Calculated properties

When AlIn₃Sr [I4mm] is calculated with r2SCAN meta-GGA, the states at the Fermi level is 0.19 per eV per atom.

When the (11-1) surface of ThNiGe3 [P2/m] (no spin) is calculated with r2SCAN meta-GGA, the work function is 3.76 eV.

When MoFe₂Si [P4/mmm] is calculated with r2SCAN meta-GGA, the electrons per atom (filled shells, Fe 3d) is 6.8, the band centre from the Fermi level (filled shells, Fe 3d) is -2.69 eV, the electrons per atom (filled shells, Mo 4d) is 5.4, the band centre from the Fermi level (filled shells, Mo 4d) is -2.75 eV, the electrons per atom (filled shells, Si 3p) is 3.0 and the band centre from the Fermi level (filled shells, Si 3p) is -4.82 eV.

When Pt₂Ni₅ [C2/m] is calculated with r2SCAN meta-GGA, the magnetisation is 0.65 T and the spin polarisation at Fermi level is -75 %.